| crystal | space group | theory | unit cell volume [Å³] | number of atoms in the cell |
|---|---|---|---|---|
| Fe6SbSi | P4/mmm | DFT (PBEsol) | 93.11 | 8 |